Simulation summary

PET-OMAD-S (machine-learned potential) predicts that PtZnGe2 (No. 164) has a unit cell volume (Z = 1) of 70.57 Å³.